DFT results

crystal, symmetry, functional, result
AlS2Sn, "I4/mcm, No. 140", HSE, computed band gap with spin-orbit coupling 0.00 eV
I2O24Rb2Sb6W, "P-3m1, No. 164", HSE06+D3, computed band gap with spin-orbit coupling 4.01 eV; energy above competing phases 44 meV/atom
Cm4NiRh3, "Pmm2, No. 25", r²SCAN, computed band gap with spin-orbit coupling 0.00 eV
Cu2PtSc, "Pmmn, No. 59", r²SCAN, computed band gap with spin-orbit coupling 0.00 eV